Calculated properties

Q: What does r2SCAN give for TiCuAu (P6/mmm)?
A: The unit cell volume (Z = 4) is 183.2 Å³.

Q: What does rev-vdW-DF2 give for the iron telluride FeTe₃ (P2₁/m)?
A: The unit cell volume (8 atoms) is 197.4 Å³ and the volume per atom is 24.67 Å³.

Q: What does PBE+U give for Co₃Nb₄O₁₂F₂ (R3̄m)?
A: The unit cell volume (hexagonal axes, 63 atoms) is 832.9 Å³.

Task: estimate the SevenNet-0 (machine-learned potential) result for the Ag-Cu-Al compound AgCuAl₂ (P6̄m2).
Answer: unit cell volume 62.21 Å³ and number of atoms in the cell 4

Task: estimate the r2SCAN+rVV10 result for cubic perovskite potassium calcium trichloride.
Answer: unit cell volume 150.1 Å³ and number of atoms in the cell 5

Q: What does SevenNet-0 (machine-learned potential) give for the Ba-Eu-Y compound BaEu₄Y₄ (I4/mmm)?
A: The unit cell volume is 698.9 Å³ and the number of formula units Z is 2.

Task: estimate the PBEsol result for the magnesium hafnium boride MgHfB₄ (Pmmm).
Answer: unit cell volume 57.58 Å³ and number of atoms in the cell 6

Task: estimate the LDA+U result for Tm (Fm-3m).
Answer: unit cell volume 122.3 Å³ and number of atoms in the cell 4